First-principles data

Within r2SCAN, Cd2Te3O8 (space group P1, triclinic) is found to have a unit-cell volume of 224.6 Å³, a number of formula units Z of 1 and a volume per atom of 17.28 Å³.

ScPb2SbO6 (space group I4/mmm, tetragonal) was studied in PET-OMat-S (machine-learned potential), where its unit-cell volume (Z = 2) equals 274.5 Å³.

CaRhN (space group P4/mmm, tetragonal) was studied in r2SCAN, where its unit-cell volume (3 atoms) equals 48.24 Å³ and its volume per atom equals 16.08 Å³.

Within r2SCAN, Ti2H (space group Pmmm, orthorhombic) is found to have a unit-cell volume of 75.42 Å³ and a number of formula units Z of 2.

Ta2CuCS2 (space group P3m1) was studied in SevenNet-0 (machine-learned potential), where its unit-cell volume equals 88.23 Å³, its number of atoms in the cell equals 6 and its volume per atom equals 14.70 Å³.

Within r2SCAN, TaRu3 (space group Pm-3m) is found to have a unit-cell volume (4 atoms) of 58.04 Å³.

Cu9In2Ge (space group P4/mmm, tetragonal) was studied in PET-OMAD-S (machine-learned potential), where its unit-cell volume equals 157.9 Å³ and its number of atoms in the cell equals 12.

Within PBE+D3(BJ), MoReS4 (space group Pm, monoclinic) is found to have a unit-cell volume (6 atoms) of 102.1 Å³.

Pt2CrTe2 (space group R3m, rhombohedral) was studied in r2SCAN, where its unit-cell volume (hexagonal axes, Z = 3) equals 362.2 Å³ and its volume per atom equals 24.15 Å³.

SrAsH (space group P21/m) was studied in r2SCAN, where its unit-cell volume equals 134.3 Å³ and its number of formula units Z equals 2.

hcp gold (space group P63/mmc, hexagonal) was studied in r2SCAN, where its unit-cell volume (2 atoms) equals 35.17 Å³ and its volume per atom equals 17.59 Å³.

Within r2SCAN, YZnPb (space group P63mc) is found to have a unit-cell volume of 141.2 Å³ and a number of atoms in the cell of 6.

Within r2SCAN, half-Heusler TaFeSb is found to have a unit-cell volume of 207.1 Å³, a number of atoms in the cell of 12 and a volume per atom of 17.26 Å³.

Within PBEsol, LiHf3Re2 (space group P-3m1) is found to have a unit-cell volume (Z = 1) of 102.3 Å³.

Ca2Cu3 (space group P-3m1, trigonal) was studied in r2SCAN+rVV10, where its unit-cell volume equals 116.8 Å³ and its number of atoms in the cell equals 5.

AlB3N2P2 (space group P3m1) was studied in GFN1-xTB (tight binding), where its unit-cell volume (Z = 1) equals 83.89 Å³.